Simulation summary

Compound  Symmetry  Theory  Result
spinel CoFe2O4  -  rigid-ion Morse (force field)  cell volume V (Z = 8) 577.2 Å³; volume per atom 10.31 Å³
Ba3H2Si2O6  P3  r²SCAN+rVV10  unit-cell volume 682.1 Å³; number of formula units Z 3
TiPtAg  I4mm  r2SCAN meta-GGA  cell volume V 96.96 Å³; number of atoms in the cell 6
Ba2CaSb2  P21/c  r²SCAN+rVV10  cell volume (Z = 4) 826.8 Å³; volume per atom 41.34 Å³
PdAl2  Fm-3m  r2SCAN meta-GGA  volume of the conventional unit cell 205.4 Å³; number of atoms in the cell 12; volume per atom 17.12 Å³
CaDy3WMn3B16  Pm  r2SCAN meta-GGA  unit cell volume 236.4 Å³; number of formula units Z 1
SrTiGa4  P6/mmm  DFT (PBEsol)  volume of the unit cell (6 atoms) 121.4 Å³
L12 Ni3Ga  -  MACE-MPA-0 (machine-learned potential)  unit cell volume 45.91 Å³; number of formula units Z 1